Calculated properties

* Mg$_{3}$Ir$_{2}$RuIn$_{3}$ (space group P$\bar{6}$2m): SevenNet-l3i5 (machine-learned potential) unit cell volume 159.9 Å³, number of atoms in the cell 9
* Sr$_{2}$CaMoO$_{6}$ (space group Fm$\bar{3}$m): PET-MAD-S 1.6 (machine-learned potential) unit cell volume 560.7 Å³, number of atoms in the cell 40, volume per atom 14.02 Å³
* PdSe$_{2}$ (space group Pa$\bar{3}$): MACE-MPA-0 (machine-learned potential) cell volume V 245.0 Å³, number of formula units Z 4
* W2Nb4C5Si (space group P3m1): PET-OMat-S (machine-learned potential) volume of the conventional unit cell (Z = 1) 145.0 Å³
* NbO (space group R$\bar{3}$m): SOGGA unit cell volume (hexagonal axes, Z = 3) 63.16 Å³
* Al$_{3}$InO$_{4}$Cl$_{4}$ (space group Fmm2): LDA unit cell volume 739.1 Å³, number of formula units Z 4
* Pb$_{3}$Hg$_{2}$S$_{5}$ (space group I4/mmm): HSE06 unit cell volume (Z = 2) 492.1 Å³, volume per atom 24.60 Å³
* Sr$_{2}$Pd$_{4}$In$_{3}$Bi (space group P$\bar{4}$m2): r2SCAN unit cell volume 240.5 Å³, number of atoms in the cell 10
* hexagonal close-packed Zr: r2SCAN volume of the unit cell (2 atoms) 46.87 Å³
* InPdF$_{3}$ (space group Pm$\bar{3}$m): LDA volume of the unit cell (Z = 1) 72.98 Å³
* Na6AsBi (space group P-6m2): PET-MAD-S 1.6 (machine-learned potential) volume of the conventional unit cell 222.0 Å³, number of atoms in the cell 8
* Ba$_{4}$Mo$_{3}$TcO$_{12}$ (space group Im$\bar{3}$m): r2SCAN cell volume V (Z = 2) 530.4 Å³
* TaRh (space group P4/nmm): r2SCAN unit cell volume (4 atoms) 64.10 Å³
* In$_{6}$P$_{3}$NSb$_{2}$ (space group P3m1): PET-MAD-S 1.6 (machine-learned potential) unit cell volume 319.5 Å³, number of atoms in the cell 12, volume per atom 26.62 Å³
* Np$_{3}$Pd$_{2}$As$_{2}$Te (space group R$\bar{3}$m): PBE unit cell volume (hexagonal axes, 24 atoms) 562.1 Å³, volume per atom 23.42 Å³
* RbAgIn$_{2}$Br$_{8}$ (space group P$\bar{1}$): r2SCAN volume of the conventional unit cell 379.5 Å³, number of atoms in the cell 12